First-principles data

C₁₄H₁₄Cl₂HgN₂O in P1̄, triclinic by r²SCAN+rVV10 => shortest H–Cl bond length 2.52 Å
MgTi₂Co₃ in P4/mmm, tetragonal by DFT (r2SCAN) => shortest Ti–Co bond length 2.47 Å, shortest Mg–Co bond length 2.73 Å
Y₂Au in Pnma, orthorhombic by DFT (r2SCAN) => shortest Y–Au bond length 2.88 Å
MgPd₄Pt₄ in I4/mmm, tetragonal by DFT (r2SCAN) => shortest Mg–Pd bond length 2.75 Å, shortest Pd–Pt bond length 2.76 Å
Ta₃Co₂₀B₆ in Fm3̄m, cubic by DFT (r2SCAN) => shortest Co–B bond length 2.08 Å, shortest Ta–Co bond length 2.44 Å
Ba₃Sr₄O₇ in Immm, orthorhombic by DFT (r2SCAN) => shortest Sr–O bond length 2.52 Å, shortest Ba–O bond length 2.67 Å
Sc₃CrGa₃Ge₂ in P6̄2m, hexagonal by DFT (r2SCAN) => shortest Ga–Ge bond length 2.59 Å, shortest Cr–Ga bond length 2.60 Å, shortest Sc–Cr bond length 2.81 Å
Rb2NbTe2S in P-1 by r²SCAN+rVV10 => shortest Nb–S bond length 2.36 Å, shortest Nb–Te bond length 2.62 Å, shortest Rb–S bond length 3.43 Å